{"compound": "TiO₂", "space_group": "Pm-3m, No. 221", "method": "r2SCAN+rVV10", "position of the strongest Raman peak above 50 cm⁻¹ [cm-1]": 520, "scattering efficiency S of the strongest band at Raman shifts above 50 cm⁻¹ [10⁻⁹ per cm and steradian]": 632.7, "Raman efficiency summed over all non-longitudinal modes above 50 cm⁻¹ [10⁻⁹ per cm and steradian]": 2038.3, "strongest-peak-to-total Raman area ratio A_peak/A_total [%]": 31, "maximum phonon frequency ω_max at the Gamma point (no NAC) [cm-1]": 927, "measured": "TiO2 (rutile, P42/mnm): highest zone-centre phonon 826 cm⁻¹ (single crystal, B2g mode)"}